Computed values

Formula; Space group; Functional; Result
La3Ni2In3; P-62m; r²SCAN; "Vzz(La) -1.73 ×10²¹ V/m²; (Vxx − Vyy)/Vzz at the La site 0.28; magnitude of e²qQ/h at the La site 8.62 MHz; highest pure quadrupole resonance frequency of lanthanum 1.83 MHz; Vzz(Ni) 6.65 ×10²¹ V/m²; (Vxx − Vyy)/Vzz at the Ni site 0.00"
tetragonal BeMgTe2; P-4m2; r2SCAN+rVV10; "Vzz(Mg) -0.88 ×10²¹ V/m²; (Vxx − Vyy)/Vzz at the Mg site 0.00; magnitude of e²qQ/h at the Mg site 4.25 MHz; highest pure quadrupole resonance frequency of magnesium 1.27 MHz; Vzz(Be) 0.084 ×10²¹ V/m²; (Vxx − Vyy)/Vzz at the Be site 0.00"
GdInCl6; C2; r2SCAN+rVV10; "Vzz(Gd) 5.60 ×10²¹ V/m²; (Vxx − Vyy)/Vzz at the Gd site 0.29; magnitude of e²qQ/h at the Gd site 172 MHz; highest pure quadrupole resonance frequency of gadolinium 87.2 MHz; Vzz(In) -0.77 ×10²¹ V/m²; (Vxx − Vyy)/Vzz at the In site 0.43"
monoclinic La4SbP2Se; P2/m; r2SCAN+rVV10; "Vzz(Sb) 1.21 ×10²¹ V/m²; (Vxx − Vyy)/Vzz at the Sb site 0.47; magnitude of e²qQ/h at the Sb site 15.8 MHz; highest pure quadrupole resonance frequency of antimony 4.57 MHz; Vzz(Se) -1.84 ×10²¹ V/m²; (Vxx − Vyy)/Vzz at the Se site 0.27"
orthorhombic CuAgK2Cl4; Imma; r2SCAN+rVV10; "Vzz(Ag) -14.9 ×10²¹ V/m²; (Vxx − Vyy)/Vzz at the Ag site 0.01; Vzz(Cu) -7.50 ×10²¹ V/m²; (Vxx − Vyy)/Vzz at the Cu site 0.07; magnitude of e²qQ/h at the Cu site 39.9 MHz; highest pure quadrupole resonance frequency of copper 20.0 MHz"
monoclinic SnScCuTe3; C2/m; r2SCAN+rVV10; "Vzz(Cu) 1.08 ×10²¹ V/m²; (Vxx − Vyy)/Vzz at the Cu site 0.53; magnitude of e²qQ/h at the Cu site 5.74 MHz; highest pure quadrupole resonance frequency of copper 3.00 MHz; Vzz(Sc) 0.91 ×10²¹ V/m²; (Vxx − Vyy)/Vzz at the Sc site 0.09"
orthorhombic PdTi4N2; Cmcm; r²SCAN; "Vzz(N) -0.04 ×10²¹ V/m²; (Vxx − Vyy)/Vzz at the N site 0.63; magnitude of e²qQ/h at the N site 0.021 MHz; highest pure quadrupole resonance frequency of nitrogen 0.019 MHz"
Sr2Al3Ge; R-3m; r²SCAN; "Vzz(Sr) -2.20 ×10²¹ V/m²; (Vxx − Vyy)/Vzz at the Sr site 0.00; magnitude of e²qQ/h at the Sr site 16.2 MHz; highest pure quadrupole resonance frequency of strontium 2.71 MHz; Vzz(Al) 2.03 ×10²¹ V/m²; (Vxx − Vyy)/Vzz at the Al site 0.63"
orthorhombic Zn2Au5Ca; Immm; r²SCAN; "Vzz(Ca) -1.66 ×10²¹ V/m²; (Vxx − Vyy)/Vzz at the Ca site 0.94; magnitude of e²qQ/h at the Ca site 1.64 MHz; highest pure quadrupole resonance frequency of calcium 0.318 MHz; Vzz(Zn) 5.55 ×10²¹ V/m²; (Vxx − Vyy)/Vzz at the Zn site 0.28"
hexagonal GaMnSc; P63/mmc; r²SCAN; "Vzz(Sc) -2.30 ×10²¹ V/m²; (Vxx − Vyy)/Vzz at the Sc site 0.01; magnitude of e²qQ/h at the Sc site 12.3 MHz; highest pure quadrupole resonance frequency of scandium 2.63 MHz; Vzz(Mn) 6.19 ×10²¹ V/m²; (Vxx − Vyy)/Vzz at the Mn site 0.15"
tetragonal CuDyOSe; P4/nmm; r²SCAN; "Vzz(Cu) -0.59 ×10²¹ V/m²; (Vxx − Vyy)/Vzz at the Cu site 0.00; magnitude of e²qQ/h at the Cu site 3.13 MHz; highest pure quadrupole resonance frequency of copper 1.56 MHz; Vzz(O) 0.88 ×10²¹ V/m²; (Vxx − Vyy)/Vzz at the O site 0.00"
orthorhombic bismuth trifluoride (BiF3); Cmcm; r2SCAN+rVV10; "Vzz(Bi) -11.6 ×10²¹ V/m²; (Vxx − Vyy)/Vzz at the Bi site 0.38; magnitude of e²qQ/h at the Bi site 118 MHz; highest pure quadrupole resonance frequency of bismuth 19.5 MHz"
monoclinic Ca4Ni3C3N2; C2/m; r²SCAN; "Vzz(N) 1.84 ×10²¹ V/m²; (Vxx − Vyy)/Vzz at the N site 0.48; magnitude of e²qQ/h at the N site 0.909 MHz; highest pure quadrupole resonance frequency of nitrogen 0.791 MHz"
tetragonal Pt7MgSb2; I4/mmm; r²SCAN; "Vzz(Mg) -0.15 ×10²¹ V/m²; (Vxx − Vyy)/Vzz at the Mg site 0.00; magnitude of e²qQ/h at the Mg site 0.729 MHz; highest pure quadrupole resonance frequency of magnesium 0.219 MHz; Vzz(Sb) -3.51 ×10²¹ V/m²; (Vxx − Vyy)/Vzz at the Sb site 0.00"
tetragonal MgCuLiF6; P42nm; r²SCAN; "Vzz(Li) 0.039 ×10²¹ V/m²; (Vxx − Vyy)/Vzz at the Li site 0.58; magnitude of e²qQ/h at the Li site 0.038 MHz; highest pure quadrupole resonance frequency of lithium 0.020 MHz; Vzz(Cu) -0.163 ×10²¹ V/m²; (Vxx − Vyy)/Vzz at the Cu site 0.84"
hexagonal Ga2Ni3Yb; P6/mmm; r²SCAN; "Vzz(Ga) -8.83 ×10²¹ V/m²; (Vxx − Vyy)/Vzz at the Ga site 0.56; magnitude of e²qQ/h at the Ga site 36.5 MHz; highest pure quadrupole resonance frequency of gallium 19.2 MHz"